Computed values

crystal & case & functional & remark & electron Schottky barrier height [eV] & Φ$_{Bp}$ [eV] \\
\hline
Co substituting for Ti at the C54-TiSi$_2$(111)/Si(001) interface & 1.12·10¹⁴ at./cm² & r2SCAN meta-GGA & an idealized interface; this method failed its lab check & 0.48 & 0.30 \\